SnHgSe (R3m); r²SCAN+rVV10 shifted to the HSE06 gap; calculated absorption onset energy minus bandgap: 0.27 eV; threshold energy for direct absorption of 10 per micrometer: 2.17 eV; direct optical absorption coefficient α at λ = 589 nm: 4.0 per μm; ideal solar conversion efficiency of a 0.5 micron thick PV cell without phonon-assisted absorption: 21.1 %
C3H2O4 (P41212); r²SCAN+rVV10 shifted to the HSE06 gap; refractive index in the long-wavelength limit: 1.57; high-frequency relative permittivity: 2.47; refractive index at 589 nm: 1.59; long-wavelength birefringence: 0.105; Δn(589 nm): 0.116; Abbe's number: 47
Sn2Te5 (C2/m); r²SCAN+rVV10; calculated bandgap energy: 0.17 eV
BaSr5Mg6 (Cmmm); r²SCAN; σ_abs/V for a small spherical nanoparticle in water at λ = 400–700 nm: 34 μm²/μm³; σ_abs/V for a small spherical nanoparticle in water at λ = 700–1350 nm: 10 μm²/μm³
Y2Ti2O7 (Cmc21), electrons; r²SCAN+SOC; highest power factor normalised by the relaxation time at 300 K: 17 ×10¹⁰ W/(m K² s); highest power factor normalised by the relaxation time at 600 K: 24 ×10¹⁰ W/(m K² s); highest power factor normalised by the relaxation time at 900 K: 28 ×10¹⁰ W/(m K² s)
Cu4Se3 (I4_1/amd); PBEsol+DMFT; maximum dynamically screened moment of a d shell in the paramagnetic state: 0.017 Bohr magnetons; maximum instantaneous local moment of a d shell: 0.320 Bohr magnetons; quasi-particle mass in units of the bare band mass: 1.002
C10H9AgF3N3O3S (P-1); r²SCAN+rVV10; number of 2p electrons per nitrogen atom in filled states: 3.6; occupied N 2p band center relative to the valence band maximum: -3.94 eV; number of 1s electrons per hydrogen atom in filled states: 0.6; occupied H 1s band center relative to the valence band maximum: -5.48 eV; number of 3p electrons per sulfur atom in filled states: 1.4; occupied S 3p band center relative to the valence band maximum: -6.31 eV
GaCu3 (Pm-3m); r²SCAN; Cu-site V_zz: -2.97 ×10²¹ V/m²; copper electric field gradient (EFG) asymmetry parameter: 0.00; Cu quadrupolar coupling magnitude: 15.8 MHz; highest-frequency Cu NQR line: 7.91 MHz; Ga-site V_zz: 0.00 ×10²¹ V/m²
Zr3HfCN3 (Pm-3m); r²SCAN; mean Bader atomic volume of hafnium: 11.6 Å³; mean Bader atomic volume of zirconium: 11.3 Å³; mean Bader atomic volume of carbon: 14.0 Å³; mean Bader atomic volume of nitrogen: 12.7 Å³
ZnPdHo (P-62m); r²SCAN; rms vibrational amplitude of holmium along a single axis at T = 0 K: 0.036 angstrom; rms vibrational amplitude of palladium along a single axis at T = 0 K: 0.041 angstrom; rms vibrational amplitude of zinc along a single axis at T = 0 K: 0.048 angstrom
B7P2As3Sb2 (R3m), +1.2% biaxial strain in the (11-20) plane; HSE; calculated minimum vertical band gap: 1.982 eV; strain energy E_s: 4.461 meV per atom; mean in-plane stress σ_∥ (positive = tensile): 4.112 GPa
A15 Nb3Te; OFR2 (remark: doubtful: it includes the strain energy of another functional's geometry); enthalpy of formation: -0.22 eV atom⁻¹
Bi2OS2 (P4/nmm); r²SCAN+SOC (remark: The undoped crystal's own electrons and holes change the coefficient by 10 μV/K or more up to 10¹⁸ per cm³ at 600 K and up to 10¹⁹ at 900 K, and the second set's often at heavier doping and lower temperature too. Those values, of which some even have their sign reversed, hang on the gap, and on giving electrons and holes the same relaxation time. r2SCAN usually makes a gap too narrow. HSE06 gives these bands a gap of 0.64 eV); undoped electrical conductivity over relaxation time at 300 K: 0.00060 ×10¹⁸ per Ω m s; undoped electrical conductivity over relaxation time at 600 K: 0.15 ×10¹⁸ per Ω m s
Sn4AuNi (P2_1/c); r²SCAN; intraband plasma frequency: 4.18 eV; root-mean-square Fermi velocity: 6.56 ×10⁵ m/s; ρ·λ: 20.1 ×10⁻¹⁶ Ω m²; smallest principal plasma frequency: 3.60 eV; maximum plasma energy ħω_p: 4.97 eV; ρλ along the most favorable axis: 15.5 ×10⁻¹⁶ Ω m²
LaSi3N5 (P2_12_12_1), hole carriers; HSE06+SOC; thermopower S with 1e+18 carriers/cm³ at 600 K: 734 uV/K; thermopower S with 1e+19 carriers/cm³ at 600 K: 536 uV/K; thermopower S with 1e+20 carriers/cm³ at 600 K: 340 uV/K; thermopower S with 1e+21 carriers/cm³ at 600 K: 157 uV/K
plutonium antimonide (PuSb) (P4/mmm); TM; enthalpy of formation: -0.87 eV atom⁻¹; vs lab value: PuSb (Fm-3m): formation enthalpy -150 kJ/mol (298 K)
Zr8C3N2(2 2 1) surface (C2/m), Zr8C3N2 termination above Zr8C3N2; r²SCAN; surface formation energy: 1.80 J/m²
Ti2Te2S (P2_1/m); r²SCAN; elastic stiffness C11: 74.4 GPa; elastic stiffness C12: 27.5 GPa; elastic stiffness C13: 28.7 GPa; elastic stiffness C22: 102 GPa; elastic stiffness C23: 27.5 GPa; elastic stiffness C33: 80.3 GPa
CaLaO(BO3) (Pnma); r²SCAN; Pugh's ductility index (B/G): 2.60; longitudinal speed of sound: 6.05 km/s; shear wave velocity: 3.05 km/s; mean sound speed: 3.42 km/s; θ_D: 419 K; κ_ph,min: 1.1 W/(m K)
Hf2ON2 (C2); r²SCAN; electron effective mass in a direction tilted 8 degrees from the a axis: 0.99 m0; conduction-band effective mass along b: 2.1 m0; effective electron mass at 8° to the ab-plane normal: 2.8 m0
GeSc2STe3 (R3m); HISS+SOC; calculated bandgap energy: 0.00 eV
cubic BaSe (100)/cubic SrTe (100), lattice match 2; r²SCAN+rVV10; separation work: 0.319 J/m²; shortest nearest-neighbour distance across the interface: 3.34 angstrom; interfacial dipole: -0.312 eV
cubic Ba2MgWO6 (100)/cubic Ge (100) interface; r²SCAN+rVV10 with HSE06 band edges; VBO (Ba2MgWO6 relative to Ge): -3.21 eV; CBO (Ba2MgWO6 relative to Ge): 0.410 eV
PbTl4I6 (Pbam); r²SCAN+rVV10 and r²SCAN; wavenumber of the most intense infrared band: 52 cm^-1; highest infrared intensity among the vibrational modes: 187 km/mol; total IR intensity: 1047 km/mol; largest ω_LO among the polar modes: 113 cm^-1
GaInSe3 (P6_3/mmc); vdW-DF3-opt2; frequency of the lowest Γ-point optical mode (negative values denote imaginary frequencies): -122.5 cm^-1
ScCuSi (P-62m), electrons; r²SCAN+SOC (remark: The undoped crystal's own electrons and holes change the coefficient by 10 μV/K or more up to 10²¹ per cm³ at 300 K, up to 10²¹ at 600 K and up to 10²¹ at 900 K, and the second set's often at heavier doping and lower temperature too. Those values hang on the overlap, and on giving electrons and holes the same relaxation time. r2SCAN can close a real gap. HSE06 gives these bands no gap); thermopower S with 1e+18 carriers/cm³ at 300 K: -8 uV/K; thermopower S with 1e+19 carriers/cm³ at 300 K: -8 uV/K; thermopower S with 1e+20 carriers/cm³ at 300 K: -8 uV/K; thermopower S with 1e+21 carriers/cm³ at 300 K: -3 uV/K
Al3CuLa2 (P6_3/mmc); r²SCAN; unscreened Drude ħω_p: 3.34 eV; unscreened plasma energy (minimum over polarisation directions): 2.91 eV; lowest-energy plasmon: 12.74 eV; plasmonic quality factor −ε_1/ε_2 at 633 nm: 0.09; opaque-surface solar absorptance α_sol: 37 %; visible transmittance T_vis at a film thickness of 10 nm: 15 %
Fe3Mo2W2 (P6/mmm); PBEsol+DMFT at 600 K with a fixed double counting, paramagnetic; paramagnetic DMFT band gap: 0.0 eV; DMFT mass enhancement: 1.90; DMFT-calculated electronic heat capacity coefficient per f.u.: 55.5 mJ/(mol K²); max. local √⟨m_z²⟩ (DMFT): 1.95 Bohr magnetons; largest long-lived local moment along one axis in paramagnetic DMFT: 0.73 Bohr magnetons
IrRuCaAs2 (I-4m2); r²SCAN; number of 4d electrons per ruthenium atom in filled states: 7.4; centre of gravity of the occupied Ru 4d states with respect to the Fermi energy: -2.75 eV; number of 5d electrons per iridium atom in filled states: 8.0; centre of gravity of the occupied Ir 5d states with respect to the Fermi energy: -3.54 eV; number of 4s electrons per arsenic atom in filled states: 1.7; centre of gravity of the occupied As 4s states with respect to the Fermi energy: -12.23 eV
Ru2ZrGe (Fm-3m); r²SCAN; number of 4d electrons per ruthenium atom in filled states: 7.5; occupied Ru 4d band center relative to the valence band maximum: -3.09 eV; number of 4d electrons per zirconium atom in filled states: 3.0; occupied Zr 4d band center relative to the valence band maximum: -3.67 eV; number of 4s electrons per germanium atom in filled states: 1.3; occupied Ge 4s band center relative to the valence band maximum: -10.27 eV
Cs2N2F(1 1 1) surface (C2/m); r²SCAN; surface ionisation energy: 1.21 eV
In2HgCu2S5 (Cm); HSE06+SOC; m_e* (lightest direction): 0.12 m0; largest eigenvalue of the electron effective-mass tensor: 0.14 m0; m_e* (DOS): 0.13 m0; N_C (300 K): 1.1e+18 per cm³; hole effective mass: 0.70 m0; smallest eigenvalue of the hole effective mass tensor: 0.29 m0